crystal	space group	theory	result
monoclinic Ni$_7$Si$_3$	C2/m, #12	PET-OMat-S (machine-learned potential)	volume of the conventional unit cell (Z = 2) 218.1 Å³
spinel cadmium thioaluminate	-	PET-OMat-S (machine-learned potential)	volume of the conventional unit cell (56 atoms) 1115 Å³
LuF3	R-3	DFT-PBE	volume of the conventional unit cell (hexagonal axes) 507.4 Å³; number of formula units Z 6
TaAl14	P42/mnm	DFT (r2SCAN)	volume of the conventional unit cell (30 atoms) 489.9 Å³; volume per atom 16.33 Å³
shcherbinaite (vanadium pentoxide)	-	r2SCAN+U	volume of the conventional unit cell (14 atoms) 178.8 Å³; volume per atom 12.77 Å³
triclinic SnSi$_2$GeO$_8$	P$\bar{1}$, #2	DFT-PBEsol	volume of the conventional unit cell 110.8 Å³; number of formula units Z 1; volume per atom 9.231 Å³
tetragonal CaFe$_2$SiP	I4mm, #107	PET-OMat-S (machine-learned potential)	volume of the conventional unit cell (Z = 2) 147.3 Å³; volume per atom 14.73 Å³
rhombohedral BaVO$_3$	R$\bar{3}$m, #166	DFT (r2SCAN)	volume of the conventional unit cell (hexagonal axes) 594.5 Å³; number of atoms in the cell 45
tetragonal CsAgSe	P4/nmm, #129	hybrid DFT (HSE06)	volume of the conventional unit cell (Z = 2) 187.4 Å³; volume per atom 31.23 Å³
tetragonal Cu$_{20}$Zn$_3$Be$_7$O$_{40}$	I$\bar{4}$m2, #119	DFT (r2SCAN)	volume of the conventional unit cell (Z = 2) 1277 Å³
CuAu-ordered InGaP2	P-4m2	PBE+D4	volume of the conventional unit cell 91.38 Å³; number of formula units Z 1; volume per atom 22.84 Å³
Sn2ZrTiO6	Pmm2	DFT-PBEsol	volume of the conventional unit cell 135.2 Å³; number of atoms in the cell 10; volume per atom 13.52 Å³
tetragonal Ti$_3$Ag$_4$	I4/mmm, #139	DFT-PBEsol	volume of the conventional unit cell (Z = 2) 230.0 Å³
cubic lithium bismuthide	-	DFT-PBEsol	volume of the conventional unit cell 293.4 Å³; number of atoms in the cell 16; volume per atom 18.34 Å³
tetragonal CoPt$_3$Ni$_2$Cu$_2$Al$_8$	I4mm, #107	DFT-PBEsol	volume of the conventional unit cell 415.0 Å³; number of formula units Z 2; volume per atom 12.97 Å³
trigonal LiCdScF$_6$	P$\bar{3}$1c, #163	DFT (r2SCAN)	volume of the conventional unit cell 220.1 Å³; number of formula units Z 2
ZnTiCSe	Pmm2	PET-MAD-S 1.6 (machine-learned potential)	volume of the conventional unit cell (4 atoms) 69.15 Å³
Co	Im-3m	DFT-PBE	volume of the conventional unit cell 22.15 Å³; number of atoms in the cell 2
cubic GaAl$_3$	Pm$\bar{3}$m, #221	r2SCAN+rVV10	volume of the conventional unit cell 64.20 Å³; number of formula units Z 1
orthorhombic Sc$_2$In$_3$N$_5$	Imm2, #44	DFT (r2SCAN)	volume of the conventional unit cell 302.2 Å³; number of formula units Z 2
rock-salt CsCl	Fm-3m	DFT-PBE	volume of the conventional unit cell (8 atoms) 352.8 Å³
Tl2TeCl2Br4	I4/m	revPBE0	volume of the conventional unit cell 671.5 Å³; number of formula units Z 2
orthorhombic Pd$_4$Ge	Cmmm, #65	DFT (r2SCAN)	volume of the conventional unit cell 158.0 Å³; number of formula units Z 2
Mg2MnSnO6	C2/m	r2SCAN+U+rVV10	volume of the conventional unit cell (Z = 8) 873.6 Å³; volume per atom 10.92 Å³
monoclinic AgNCS	P2$_1$/m, #11	SevenNet-l3i5+D3(BJ) (machine-learned potential)	volume of the conventional unit cell 146.7 Å³; number of atoms in the cell 8
t-zirconia	-	DFT (LDA)	volume of the conventional unit cell 64.68 Å³; number of formula units Z 2
monoclinic Ag$_3$In$_3$Te$_5$Se	Cm, #8	DFT (LDA)	volume of the conventional unit cell 600.1 Å³; number of atoms in the cell 24; volume per atom 25.00 Å³
ScIn2Se4	R-3m	vdW-DF-cx	volume of the conventional unit cell (hexagonal axes) 568.5 Å³; number of formula units Z 3
tetragonal La$_2$ScNi$_3$Ge$_4$	P$\bar{4}$m2, #115	DFT (r2SCAN)	volume of the conventional unit cell (Z = 1) 186.1 Å³; volume per atom 18.61 Å³
tetragonal MgAgP	P4/nmm, #129	rMS-RPBEl	volume of the conventional unit cell (Z = 2) 106.8 Å³
GdY3Lu4O12	Pm	DFT (r2SCAN)	volume of the conventional unit cell (Z = 1) 270.7 Å³
stannite-type Cu$_2$CdSnTe$_4$	-	DFT-PBE	volume of the conventional unit cell (Z = 2) 499.2 Å³